First-principles data

1. YPt2Ga (space group P63/mmc): r²SCAN hyperbolic window width 0.00 eV, absorptive part ε$_2$ of the interband dielectric function averaged from 800 to 2500 nm 38
2. Ag5PSe6 (space group C2/m): HSE06 theoretical E$_{gap}$ 0.00 eV
3. C$_{12}$H$_{12}$EuNaO$_{12}$ (space group C222$_1$): r2SCAN+rVV10 theoretical E$_{gap}$ 0.38 eV
4. Mn$_2$ScO$_4$ (space group Imma): HSE06 theoretical lowest direct bandgap 2.36 eV
5. HfPdGa (space group P-6m2): PET-OMat-S (machine-learned potential) lowest q = 0 optical phonon frequency ν$_{opt}$ (minus sign if imaginary) 85.13 cm^-1
6. AuMo deposited on a-ZrO$_2$: r²SCAN (remark: a learned potential made the glass; this method failed a lab check: effective work function on HfO₂) effective workfunction Φ$_{eff}$ 4.37 eV
7. Na$_2$MnTiF$_8$ (space group Cmmm): r2SCAN+U mean Bader basin volume V$_{Bader}$ of Na 8.0 Å3, mean Bader basin volume V$_{Bader}$ of Mn 11.6 Å3, mean Bader basin volume V$_{Bader}$ of Ti 6.5 Å3, mean Bader basin volume V$_{Bader}$ of F 16.0 Å3
8. MgCN$_2$ (space group R-3m): DD-r2SCANH difference between the lowest direct and fundamental band gaps (E$_{dir}$ − E$_g$) in DD-r2SCANH 0.70 eV